Simulation summary

| Crystal | Symmetry | System | Method | Magnetic moment per atom [μB/atom] |
|---|---|---|---|---|
| hexagonal In<sub>3</sub>Ti<sub>4</sub> | P6<sub>3</sub>/m | - | DFT-r2SCAN | 0.00 |
| trigonal V<sub>2</sub>WS<sub>2</sub>Se<sub>4</sub> | P3m1 | magnetic ordering: ferromagnetic | HSE12 | 0.22 |